Calculated properties

Within r2SCAN+rVV10, Rb2HI (#166) is found to have a volume of the unit cell (hexagonal axes, Z = 3) of 447.6 Å³. Within r2SCAN+rVV10, Mg2Al2Se3S2 (#164) is found to have a volume of the unit cell (Z = 1) of 197.5 Å³ and a volume per atom of 21.95 Å³. tetragonal Cd3P2 was studied in BEEF-vdW, where its volume of the unit cell (Z = 8) equals 998.4 Å³ and its volume per atom equals 24.96 Å³. Within DFT (LDA), Sn2SiGeO8 (#1) is found to have a volume of the unit cell of 158.5 Å³, a number of formula units Z of 1 and a volume per atom of 13.21 Å³. Na4NH2(NH2) (#1) was studied in DFT-r2SCAN, where its volume of the unit cell (10 atoms) equals 127.5 Å³. MgZnO2 (#122) was studied in rigid-ion Morse (force field), where its volume of the unit cell equals 190.2 Å³ and its number of formula units Z equals 4. Within DFT (LDA), Ti3Si5 (#189) is found to have a volume of the unit cell of 110.2 Å³ and a number of atoms in the cell of 8. Within r2SCAN+rVV10, BaAc2Te3S3 (#59) is found to have a volume of the unit cell of 536.0 Å³ and a number of formula units Z of 2. Within PET-OMAD-S (machine-learned potential), BaFCl (F-43m) is found to have a volume of the unit cell (12 atoms) of 317.6 Å³. Y17Zr20N40 (#160) was studied in DFT-PBEsol, where its volume of the unit cell (hexagonal axes) equals 3063 Å³, its number of atoms in the cell equals 231 and its volume per atom equals 13.26 Å³. Within DFT-r2SCAN, LuSc(BO3)2 (R-3) is found to have a volume of the unit cell (hexagonal axes) of 318.6 Å³ and a number of formula units Z of 3. Within DFT-r2SCAN, Y4Rh9Ge5 (R-3m) is found to have a volume of the unit cell (hexagonal axes, 54 atoms) of 918.0 Å³. Within DFT-PBEsol, ordered GaAs0.75Sb0.25 (#160) is found to have a volume of the unit cell (hexagonal axes, 24 atoms) of 579.3 Å³. CdVO3 (#62) was studied in DFT-PBEsol, where its volume of the unit cell (Z = 4) equals 267.2 Å³. Within DFT-PBEsol, TiTaAl4 (#38) is found to have a volume of the unit cell (12 atoms) of 188.5 Å³ and a volume per atom of 15.71 Å³. Within DFT-HSE06, ordered Cd0.75Zn0.25S0.5Te0.5 (#156) is found to have a volume of the unit cell of 229.4 Å³, a number of atoms in the cell of 8 and a volume per atom of 28.68 Å³. Within TM, TaV4Mo (#65) is found to have a volume of the unit cell of 174.3 Å³, a number of atoms in the cell of 12 and a volume per atom of 14.53 Å³. Fe2OsIr (#225) was studied in DFT-r2SCAN, where its volume of the unit cell equals 211.4 Å³, its number of atoms in the cell equals 16 and its volume per atom equals 13.21 Å³. Within SevenNet-l3i5 (machine-learned potential), TaV3P4 (#8) is found to have a volume of the unit cell (16 atoms) of 228.3 Å³ and a volume per atom of 14.27 Å³. Within PET-OMat-S (machine-learned potential), LiSr2LaSe4 (#10) is found to have a volume of the unit cell of 232.2 Å³ and a number of formula units Z of 1. InO (I4/mmm) was studied in DFT-r2SCAN, where its volume of the unit cell equals 146.4 Å³ and its number of formula units Z equals 4. CsYTi2O6 (#123) was studied in DFT-PBE, where its volume of the unit cell (10 atoms) equals 124.5 Å³ and its volume per atom equals 12.45 Å³. Within DFT-PBEsol, Pb6S3Se2Te (#123) is found to have a volume of the unit cell (Z = 1) of 335.7 Å³. La6Pd5Pt (Immm) was studied in DFT-r2SCAN, where its volume of the unit cell (24 atoms) equals 591.8 Å³ and its volume per atom equals 24.66 Å³. hexagonal close-packed La was studied in MACE-MPA-0 (machine-learned potential), where its volume of the unit cell equals 74.76 Å³ and its number of atoms in the cell equals 2. Within revPBE, C15 TaCo2 is found to have a volume of the unit cell of 308.6 Å³ and a number of atoms in the cell of 24. rock-salt InN (Fm-3m) was studied in optB88-vdW, where its volume of the unit cell equals 104.0 Å³ and its number of formula units Z equals 4. Hf2TiN4 (P4122) was studied in DFT-r2SCAN, where its volume of the unit cell equals 346.4 Å³, its number of atoms in the cell equals 28 and its volume per atom equals 12.37 Å³. Within DFT-r2SCAN, PbGe3Si14C2 (Pm) is found to have a volume of the unit cell of 388.0 Å³, a number of atoms in the cell of 20 and a volume per atom of 19.40 Å³. Within r2SCAN+D3(BJ)-ATM, Y2AlSi2 (#71) is found to have a volume of the unit cell of 201.2 Å³ and a number of formula units Z of 2. Within DFT-PBEsol, epsilon-Ti2N (#136) is found to have a volume of the unit cell (Z = 2) of 72.49 Å³ and a volume per atom of 12.08 Å³. Within PET-MAD-S 1.6 (machine-learned potential), MgZn3O4 (#156) is found to have a volume of the unit cell of 94.39 Å³ and a number of formula units Z of 1.